Values from experiment

Measurements on GdInO3 (hexagonal, P63cm, Z = 6) yield a conventional cell volume of 428 Å³.